Computed values

We ran r2SCAN+rVV10 on Na₃La₂SmS₆ (C2/m) (remark: 4f levels left out) and found that its E_above_hull is 2 meV atom⁻¹ and its density ρ is 3.89 g/cm^3.

We ran r2SCAN+U on BiCr₃(BO₃)₄ (R32) and found that its E_above_hull is 7 meV atom⁻¹, its density ρ is 5.05 g/cm^3 and its E_form (SOC) is -2.399 eV/atom.

When C₁₂H₂₂N₂O₃S (Pc) is calculated with r2SCAN+rVV10, the E_above_hull is 112 meV atom⁻¹, the cohesive energy E_c is 4.42 eV/atom and the density ρ is 1.34 g/cm^3.

We ran DFT (r2SCAN) on Ba₂EuTaO₆ (R-3) and found that its E_above_hull is 0.0 meV atom⁻¹, its cohesive energy E_c is 6.39 eV/atom, its density ρ is 7.56 g/cm^3 and its E_form (SOC) is -3.274 eV/atom.

We ran r2SCAN+rVV10 on BaSiAs₂ (C2/c) and found that its E_above_hull is 0.0 meV atom⁻¹, its cohesive energy E_c is 4.12 eV/atom and its density ρ is 4.85 g/cm^3.

We ran DFT (r2SCAN) on Cu₂MnGeSe₄ (Pmn2₁) and found that its E_above_hull is 12 meV atom⁻¹, its cohesive energy E_c is 3.58 eV/atom and its density ρ is 5.30 g/cm^3. Experiment gives it a density of 5.26 g/cm³ (orthorhombic, calculated from lattice parameters).

When Na₂InGa₃I₆ (C2/m) is calculated with r2SCAN+rVV10, the E_above_hull is 95 meV atom⁻¹, the cohesive energy E_c is 2.58 eV/atom, the density ρ is 4.44 g/cm^3 and the E_form (SOC) is -0.676 eV/atom.

We ran r2SCAN+U on Na₂SrUBr₈ (P2/m) and found that its E_above_hull is 44 meV atom⁻¹ and its density ρ is 3.98 g/cm^3.

When SrCaTi₂O₆ (Cmcm) is calculated with DFT (r2SCAN), the E_above_hull is 15 meV atom⁻¹, the cohesive energy E_c is 6.46 eV/atom and the density ρ is 4.59 g/cm^3.

When Na₂Mn₂Se₃ (C2/c) is calculated with DFT (r2SCAN), the E_above_hull is 0.0 meV atom⁻¹, the cohesive energy E_c is 3.45 eV/atom and the density ρ is 3.85 g/cm^3.

We ran r2SCAN+rVV10 on C₁₇H₂₀Br₂O (P2₁) and found that its E_above_hull is 120 meV atom⁻¹, its cohesive energy E_c is 4.72 eV/atom and its density ρ is 1.72 g/cm^3.

We ran r2SCAN+rVV10 on C₄H₆O₆Zn (P2₁/c) and found that its E_above_hull is 121 meV atom⁻¹, its cohesive energy E_c is 4.66 eV/atom and its density ρ is 2.42 g/cm^3.

We ran r2SCAN+rVV10 on KNaCdSnS₄ (I-4) and found that its E_above_hull is 11 meV atom⁻¹, its cohesive energy E_c is 3.39 eV/atom, its density ρ is 3.37 g/cm^3 and its E_form (SOC) is -0.998 eV/atom.

When HgBr (I4/mmm) is calculated with r2SCAN+rVV10, the E_above_hull is 0.0 meV atom⁻¹, the cohesive energy E_c is 1.60 eV/atom, the density ρ is 7.80 g/cm^3 and the E_form (SOC) is -0.484 eV/atom. In experiments on it, the density is 7.51 g/cm³ and the formation enthalpy is -206.9 kJ/mol for Hg2Br2 (tetragonal).

We ran DFT (r2SCAN) on La₂O₂(CN₂) (P6₃/mmc) and found that its E_above_hull is 0.0 meV atom⁻¹, its cohesive energy E_c is 6.72 eV/atom and its density ρ is 4.99 g/cm^3.

When AgAuGa2Te4 (I-4) is calculated with r2SCAN+rVV10, the E_above_hull is 21 meV atom⁻¹, the cohesive energy E_c is 3.14 eV/atom, the density ρ is 6.65 g/cm^3 and the E_form (SOC) is -0.250 eV/atom.